Calculated properties

Within MACE-MPA-0 (machine-learned potential), tetragonal ScZrRh₂ (P4/mmm) is found to have a cell volume of 69.72 Å³, a number of formula units Z of 1 and a volume per atom of 17.43 Å³. Within LDA, tetragonal Rh₂GaB₂ (I4/mmm) is found to have a unit cell volume of 107.5 Å³, a number of atoms in the cell of 10 and a volume per atom of 10.75 Å³. Within HSE06, cubic WCo₄Pt (F-43m) (remark: doubtful) is found to have a unit cell volume (24 atoms) of 308.6 Å³. Within PBE, BaSrZr2O6 (Cmcm) is found to have a cell volume V of 586.8 Å³ and a number of formula units Z of 4. Within r2SCAN, cubic Pd₉Pt₆Cu₁₇ (Fm-3m) is found to have a volume of the unit cell (Z = 4) of 1690 Å³ and a volume per atom of 13.20 Å³. trigonal ZnAl₂P₂S (P3m1) was studied in r2SCAN, where its unit cell volume (Z = 2) equals 243.2 Å³. P-Ti₃AlC was studied in r2SCAN-L, where its unit cell volume equals 72.28 Å³ and its number of formula units Z equals 1. Within r2SCAN, tetragonal lithium orthovanadate (I-42m) is found to have a unit cell volume of 168.0 Å³ and a number of atoms in the cell of 16.